First-principles data

* YAsP4 (P2_1/m, no. 11): r2SCAN unit cell volume (12 atoms) 253.4 Å³
* Zn6S3Se2Te (P3m1, no. 156): r2SCAN unit cell volume (12 atoms) 264.7 Å³
* body-centered tetragonal indium metal: PET-OMat-S (machine-learned potential) unit cell volume (2 atoms) 54.91 Å³
* LaPtSb (F-43m): LDA unit cell volume (12 atoms) 303.0 Å³
* cubic hafnium dioxide (Fm-3m, no. 225): r2SCAN unit cell volume (Z = 4) 127.9 Å³
* Cu2Mn2AsPb (P4mm, no. 99): SevenNet-l3i5 (machine-learned potential) unit cell volume (Z = 1) 96.59 Å³, volume per atom 16.10 Å³
* TiTaCd2 (P4/mmm, no. 123): HSE06 (remark: doubtful: the cell isn't fully relaxed) unit cell volume 75.08 Å³, number of formula units Z 1
* Sc2SnTe (Cmcm): r²SCAN+rVV10 unit cell volume 389.1 Å³, number of formula units Z 4
* PbSn2ZnSe4 (P1): PET-OMat-S (machine-learned potential) unit cell volume (8 atoms) 234.9 Å³
* LaCd3 (Fm-3m, no. 225): HISS unit cell volume (16 atoms) 403.3 Å³, volume per atom 25.21 Å³
* HfAu4 (I4/m, no. 87): PBEsol unit cell volume 173.8 Å³, number of formula units Z 2
* Cu2GaInO4 (P-3m1, no. 164): LDA+U unit cell volume 95.63 Å³, number of formula units Z 1
* Y2CoTi2N5 (C2/m, no. 12): r2SCAN unit cell volume (Z = 4) 458.8 Å³, volume per atom 11.47 Å³
* CaNiGa2 (Cmcm, no. 63): r²SCAN+rVV10 unit cell volume (16 atoms) 282.9 Å³
* Mg5Se2STe2 (Cm, no. 8): PBEsol+D3(BJ) unit cell volume 553.8 Å³, number of formula units Z 2, volume per atom 27.69 Å³
* VHgBr4 (C2/m, no. 12): HSE06+D3(BJ) (remark: not the ground state) unit cell volume 318.9 Å³, number of formula units Z 2